With r2SCAN+U, we obtain for F6FeMg2 (P4_2/mnm, No. 136) (T = 300 K) a frequency below which heat is carried in 100 nm grains (50%) of 113 cm-1 and a frequency below which heat is carried in 100 nm grains (90%) of 266 cm-1.
With PET-OMAD-S (machine-learned potential), we obtain for ordered Sr2Al0.5Ga0.5Te4 (Pm, No. 6) a formation energy of -1.07 eV per atom.
With r²SCAN, we obtain for a neutral Cr monovacancy (V_Cr) in B2Cr5P (I4/mcm, No. 140) (Cr-rich growth conditions, 16l position at fractional coordinates 0.17, 0.67, 0.14) a formation energy of 1.52 eV.
Calculations on Pb4Te5Zn (C2/m, No. 12) with HSE yield a theoretical smallest direct gap of 1.120 eV.
With TASK, we obtain for CuInMn2S4 (I-42m, No. 121) (using the CuMn2InSe4 cell parameters) a largest spin moment on one atom of 4.495 μB.
With PET-OMAD-S (machine-learned potential), we obtain for Cr3Si-type PtTi3 (biaxial ε∥ = -1%, (111) plane) a lowest optical phonon at the zone centre (negative if imaginary) of 122.0 cm⁻¹.
With r²SCAN, we obtain for C40 CrSi2 (T = 300 K) a cubic forces at classical thermal displacements percent of harmonic of 11, a four phonon percent of heat carrying phonons scattering of 5 and a tunnelling percent of conductivity of 1.
With PBEsol+D3, we obtain for SeOF2 (P21/m) (at 4 GPa) a lowest optical phonon at the zone centre (negative if imaginary) of 90.37 cm⁻¹.
Calculations on 1L-SnSe/TaC(100) with r2SCAN+rVV10 (remark: the sheet didn't stay whole) yield a unrelaxed work of separation of 0.811 J/m², a spacing of 2.93 Å, a work function of the contact of 3.628 eV and a change of vacuum level on adding the sheet of 0.086 eV.
Calculations on Li on Cd's site in CdZnTe2 (R3m) with HSE yield a transition level above valence band (0/-1) of 0.06 eV and a transition level below conduction band (0/-1) of 1.62 eV.
With GGA-PBEsol, we obtain for Ga5InN6 (P2/m) (on the lattice of Sc5InN6) (remark: doubtful: the gap is so narrow that the bands may be crossed or inverted) a theoretical smallest direct gap of 0.498 eV.
Calculations on Gd2PoS2 (P-3m1, No. 164) with r2SCAN+rVV10 shifted to the HSE06 gap yield a theoretical onset above band gap of 0.44 eV, an onset of direct absorption at 10 per μm of 2.83 eV, a direct absorption at 589 nm of 0.00 per μm and an efficiency of an ideal solar cell 0.5 μm thick by direct absorption of 8.7 %.